MgAlSiN<sub>3</sub> (Cc, monoclinic)
functional: DFT-HSE06
magnetic moment per formula unit: 0.00 μB

K<sub>4</sub>SeS<sub>2</sub> (R-3m, rhombohedral)
functional: r²SCAN+rVV10
magnetic moment per formula unit: 0.00 μB